First-principles data

compound & space group & method & result \\
\hline
CaLa$_{2}$Bi$_{9}$ & P4/mmm, #123 & r2SCAN+rVV10 & energy above hull 35 meV/atom; cohesive energy 3.37 eV/atom; states at Fermi level 0.53 per eV per atom; unenhanced Sommerfeld coefficient 15.0 mJ/(mol K²); density 9.94 g/cm³; formation energy with spin-orbit coupling -0.553 eV/atom \\
Cu2Ga2SeS3 & C2 & r2SCAN & vibrational entropy (50 K) 27.2 J/(mol K); vibrational entropy (100 K) 82.4 J/(mol K); vibrational entropy (200 K) 178.4 J/(mol K); vibrational entropy (298 K) 248.0 J/(mol K); vibrational entropy (600 K) 380.0 J/(mol K); vibrational entropy (1000 K) 480.8 J/(mol K) \\
Pd3ZnB & Cc, monoclinic & r2SCAN & energy above hull 51 meV/atom; cohesive energy 4.35 eV/atom; states at Fermi level 0.19 per eV per atom; unenhanced Sommerfeld coefficient 2.25 mJ/(mol K²); density 9.73 g/cm³ \\
Ca2SiSe4 & Ama2 & r2SCAN+rVV10 & vibrational entropy (50 K) 35.0 J/(mol K); vibrational entropy (100 K) 95.2 J/(mol K); vibrational entropy (200 K) 186.9 J/(mol K); vibrational entropy (298 K) 249.2 J/(mol K); vibrational entropy (600 K) 366.1 J/(mol K); vibrational entropy (1000 K) 453.6 J/(mol K) \\
Pt$_{5}$Ga$_{2}$ & Pnma, #62 & r2SCAN & energy above hull 20 meV/atom; cohesive energy 5.37 eV/atom; states at Fermi level 0.43 per eV per atom; unenhanced Sommerfeld coefficient 7.00 mJ/(mol K²); density 17.65 g/cm³; formation energy with spin-orbit coupling -0.467 eV/atom \\
NbPd$_{3}$ & P6$_{3}$/mmc, #194 & r2SCAN & energy above hull 30 meV/atom; cohesive energy 5.10 eV/atom; states at Fermi level 0.56 per eV per atom; unenhanced Sommerfeld coefficient 5.28 mJ/(mol K²); density 11.18 g/cm³ \\
Mg$_{5}$Pd$_{2}$In$_{5}$ & C2/m, #12 & r2SCAN & energy above hull 58 meV/atom; cohesive energy 2.69 eV/atom; states at Fermi level 0.36 per eV per atom; unenhanced Sommerfeld coefficient 10.2 mJ/(mol K²); density 5.80 g/cm³ \\
PbPd2O4 & I41/a & r2SCAN & energy above hull 1 meV/atom; cohesive energy 4.00 eV/atom; states at Fermi level 0.45 per eV per atom; unenhanced Sommerfeld coefficient 7.49 mJ/(mol K²); density 9.40 g/cm³; formation energy with spin-orbit coupling -0.761 eV/atom \\